Computed values

| Compound | Symmetry | Theory | Result |
|---|---|---|---|
| NbPdGa | P63/mmc | DFT (r2SCAN) | niobium 4d density of states at the Fermi energy per eV per niobium atom 0.96; palladium 4d density of states at the Fermi energy per eV per palladium atom 0.26; gallium 4s density of states at the Fermi energy per eV per gallium atom 0.054; gallium 4p density of states at the Fermi energy per eV per gallium atom 0.38 |
| HfTa3C4 | #221 | DFT (r2SCAN) | hafnium 5d density of states at the Fermi energy per eV per hafnium atom 0.24; tantalum 5d density of states at the Fermi energy per eV per tantalum atom 0.43; carbon 2p density of states at the Fermi energy per eV per carbon atom 0.14 |
| LaCoIrSn2 | #129 | DFT (r2SCAN) | lanthanum 5d density of states at the Fermi energy per eV per lanthanum atom 0.56; lanthanum 4f density of states at the Fermi energy per eV per lanthanum atom 0.077; cobalt 3d density of states at the Fermi energy per eV per cobalt atom 0.86; iridium 5d density of states at the Fermi energy per eV per iridium atom 0.31; tin 5s density of states at the Fermi energy per eV per tin atom 0.024; tin 5p density of states at the Fermi energy per eV per tin atom 0.25 |
| Ni3Pt2Cu | #12 | DFT (r2SCAN) | nickel 3d density of states at the Fermi energy per eV per nickel atom 1.29; platinum 5d density of states at the Fermi energy per eV per platinum atom 0.66; copper 3d density of states at the Fermi energy per eV per copper atom 0.26 |
| Sc12Ni6In | #204 | DFT (r2SCAN) | scandium 3d density of states at the Fermi energy per eV per scandium atom 0.89; nickel 3d density of states at the Fermi energy per eV per nickel atom 0.39; indium 5s density of states at the Fermi energy per eV per indium atom 0.009; indium 5p density of states at the Fermi energy per eV per indium atom 0.37 |
| La3YSe4 | Cmmm | r2SCAN+rVV10 | lanthanum 5d density of states at the Fermi energy per eV per lanthanum atom 0.85; lanthanum 4f density of states at the Fermi energy per eV per lanthanum atom 0.22; yttrium 4d density of states at the Fermi energy per eV per yttrium atom 0.77; selenium 4p density of states at the Fermi energy per eV per selenium atom 0.069 |
| La2Ru2GaSn | #8 | DFT (r2SCAN) | lanthanum 5d density of states at the Fermi energy per eV per lanthanum atom 0.39; lanthanum 4f density of states at the Fermi energy per eV per lanthanum atom 0.098; ruthenium 4d density of states at the Fermi energy per eV per ruthenium atom 0.76; gallium 4s density of states at the Fermi energy per eV per gallium atom 0.085; gallium 4p density of states at the Fermi energy per eV per gallium atom 0.50; tin 5s density of states at the Fermi energy per eV per tin atom 0.036 |
| La3Au2 | #127 | DFT (r2SCAN) | lanthanum 5d density of states at the Fermi energy per eV per lanthanum atom 1.31; lanthanum 4f density of states at the Fermi energy per eV per lanthanum atom 0.13; gold 5d density of states at the Fermi energy per eV per gold atom 0.078 |
| LaNiZn3 | #63 | DFT (r2SCAN) | lanthanum 5d density of states at the Fermi energy per eV per lanthanum atom 1.01; lanthanum 4f density of states at the Fermi energy per eV per lanthanum atom 0.11; nickel 3d density of states at the Fermi energy per eV per nickel atom 0.51; zinc 3d density of states at the Fermi energy per eV per zinc atom 0.009 |
| La8RhPt2 | C2/m | DFT (r2SCAN) | lanthanum 5d density of states at the Fermi energy per eV per lanthanum atom 0.93; lanthanum 4f density of states at the Fermi energy per eV per lanthanum atom 0.099; rhodium 4d density of states at the Fermi energy per eV per rhodium atom 0.15; platinum 5d density of states at the Fermi energy per eV per platinum atom 0.12 |
| Co6Pt12Cu | #148 | DFT (r2SCAN) | cobalt 3d density of states at the Fermi energy per eV per cobalt atom 0.91; platinum 5d density of states at the Fermi energy per eV per platinum atom 0.61; copper 3d density of states at the Fermi energy per eV per copper atom 0.22 |
| Cu3Se2Cl2 | #10 | DFT (r2SCAN) | copper 3d density of states at the Fermi energy per eV per copper atom 0.44; selenium 4p density of states at the Fermi energy per eV per selenium atom 0.43; chlorine 3p density of states at the Fermi energy per eV per chlorine atom 0.18 |
| CeCo2P2 | I4/mmm | DFT (r2SCAN) | cerium 5d density of states at the Fermi energy per eV per cerium atom 0.067; cerium 4f density of states at the Fermi energy per eV per cerium atom 0.66; cobalt 3d density of states at the Fermi energy per eV per cobalt atom 0.080; phosphorus 3p density of states at the Fermi energy per eV per phosphorus atom 0.035 |
| Co3Rh5 | #65 | DFT (r2SCAN) | cobalt 3d density of states at the Fermi energy per eV per cobalt atom 0.91; rhodium 4d density of states at the Fermi energy per eV per rhodium atom 0.89 |
| Zr3RhAu2Zn3 | #189 | DFT (r2SCAN) | zirconium 4d density of states at the Fermi energy per eV per zirconium atom 1.07; rhodium 4d density of states at the Fermi energy per eV per rhodium atom 0.28; gold 5d density of states at the Fermi energy per eV per gold atom 0.10; zinc 3d density of states at the Fermi energy per eV per zinc atom 0.011 |
| SmRhSn | #189 | DFT (r2SCAN) | samarium 5d density of states at the Fermi energy per eV per samarium atom 0.80; rhodium 4d density of states at the Fermi energy per eV per rhodium atom 0.63; tin 5s density of states at the Fermi energy per eV per tin atom 0.021; tin 5p density of states at the Fermi energy per eV per tin atom 0.81 |